First-principles data

r²SCAN run on hexagonal Na6ZnS4 (space group P6_3mc, hexagonal) finished: energy above hull = 0.0 meV/atom, cohesive energy = 3.04 eV/atom, density = 2.34 g/cm³
r²SCAN run on hexagonal TaVB4 (space group P6/mmm, hexagonal) finished: density = 8.97 g/cm³, energy above competing phases = 35 meV/atom, cohesive energy = 6.96 eV/atom, states at Fermi level = 0.36 per eV per atom
optPBE-vdW run on Sc2InAl2N5 (space group Imm2) finished: electron effective mass = 0.45 m_e
r²SCAN run on monoclinic SrPt2InSb (space group P2_1/m, monoclinic) finished: interband ε2 (0.5 eV) = 59, interband ε2 (0.75 eV) = 34, interband ε2 (1 eV) = 25, interband ε2 (1.25 eV) = 19, interband ε2 (1.5 eV) = 17, interband ε2 (2 eV) = 13
MACE-MPA-0+D3(BJ) (machine-learned potential) run on orthorhombic K2OsO2BrCl3 (space group Fmm2, orthorhombic) finished: highest zone-centre vibration of the computed cell = 901.6 cm⁻¹
HSE06 run on triclinic C14H12CuN2O8S2 (space group P-1, triclinic) finished: calculated least direct gap = 3.81 eV
r²SCAN run on Y6RuO12 (space group R-3) finished: other spins edge below the valence band top = 0.35 eV, other spins edge above the conduction band bottom = 0.74 eV
PET-OMat-S (machine-learned potential) run on trigonal Al6P2AsSb3 (space group P3m1, trigonal) finished: elastic constant C44 = 29.19 GPa, Poisson's ratio (Hill average) = 0.269, Vickers hardness (empirical estimate) = 4.889 GPa, longitudinal speed of sound in a polycrystal = 5.357 km/s, transverse speed of sound in a polycrystal = 3.014 km/s, elastic Debye temperature = 337.9 K